Calculated properties

r2SCAN+U+rVV10 run on Cl6CrCsMg (P312, No. 149) finished: Cr local moment = 2.75 μ_B
r2SCAN meta-GGA run on Co2Ir6Ga (P42/mnm) finished: Co local moment = 2.00 μ_B
r2SCAN meta-GGA run on Ni12Sc (I4/mmm, No. 139) finished: Sc local moment = -0.15 μ_B
r2SCAN meta-GGA run on B3Co2Ta (Pnma, No. 62) finished: Ta local moment = 0.05 μ_B
r2SCAN meta-GGA run on GaNi2Rh (P4/mmm, No. 123) finished: Ni local moment = 0.61 μ_B, Rh local moment = 0.28 μ_B
r2SCAN meta-GGA run on LiCuV4O12 (C2) finished: Cu local moment = 1.04 μ_B
r2SCAN meta-GGA run on Au2FePd6 (C2/m, No. 12) finished: Fe local moment = 3.60 μ_B, Au local moment = 0.06 μ_B
r2SCAN meta-GGA run on YCo4Sb2 (P42/mnm) finished: Co local moment = 1.69 μ_B
r2SCAN meta-GGA run on Hf6Sb2V (P-62m, No. 189) finished: V local moment = 0.72 μ_B
r2SCAN meta-GGA run on AlCm3TiS7 (P6_3, No. 173) finished: Ti local moment = -1.19 μ_B
r2SCAN meta-GGA run on CrFeNbV (F-43m, No. 216) finished: Nb local moment = -0.52 μ_B, V local moment = -1.64 μ_B, Cr local moment = 1.61 μ_B, Fe local moment = 2.27 μ_B
r2SCAN meta-GGA run on KEu2CuS6 (Fddd) finished: Cu local moment = -0.20 μ_B
r2SCAN+U run on CrF6Sr (Fm-3m, No. 225) finished: Cr local moment = 1.63 μ_B
r2SCAN+rVV10 run on Eu2AsI (R-3m) finished: Eu local moment = 6.83 μ_B, As local moment = -0.11 μ_B
r2SCAN+U run on AgCu3F12Li4 (Im-3, No. 204) finished: Ag local moment = -0.28 μ_B, Cu local moment = 0.68 μ_B
r2SCAN meta-GGA run on Ce2N5PuTa (Cmc2_1, No. 36) finished: Pu local moment = 3.75 μ_B